Simulation summary

r2SCAN meta-GGA run on LiHf2S4 (space group Fd-3m) finished: net magnetic moment per formula unit = 0.00 μB
r2SCAN meta-GGA run on V4Ir2CN (space group P-3m1) finished: magnetic moment = 0.00 μB per formula unit
PBE+U run on AgMnSnO4 (space group Pmc2_1) finished: magnetic moment = 0.00 μB per formula unit
r2SCAN0 run on CsBa2Sr4Ca2H5S6 (space group I4/mmm) finished: total magnetic moment = 0.00 μB/formula unit
r2SCAN meta-GGA run on TaMoCo3Si (space group P6_3mc) finished: total spin moment = 1.0 μB/formula unit
r2SCAN meta-GGA run on Cu2Fe(CN)4 (space group C2/m) finished: total spin moment = 0.00 μB/formula unit
r2SCAN meta-GGA run on BaNi4BeAs3 (space group Cmcm) finished: total spin moment = 0.00 μB/formula unit
r2SCAN meta-GGA run on Co2Pd2Be (space group I4/mmm) finished: net magnetic moment = 0.00 μB/formula unit
r2SCAN meta-GGA run on Ba2CuAuO4 (space group P4/mmm) finished: total spin moment per formula unit = 0.6 μB
r2SCAN+U run on Ca2Cr2O5 (space group Ima2) finished: net magnetic moment per formula unit = 0.00 μB
DFT (PBEsol) run on CeMgF6 (space group Fm-3m) finished: net magnetic moment = 0.00 μB/formula unit
mBEEF run on Ag2AuCoO4 (space group Pm) finished: net moment = 0.00 μB/formula unit
r2SCAN meta-GGA run on SmCu2Ga2 (space group P4/nmm) (remark: 4f moments left out) finished: net moment per formula unit = 0.00 μB
r2SCAN+U run on NaLuCu6O8 (space group Pm-3) finished: magnetic moment per formula unit = 0.00 μB
r2SCAN meta-GGA run on CsK3HgS2 (space group P3m1) finished: net magnetic moment per formula unit = 0.00 μB
r2SCAN+rVV10 run on Cs3NaCd4Te6 (space group C2) finished: net magnetic moment = 0.00 μB per formula unit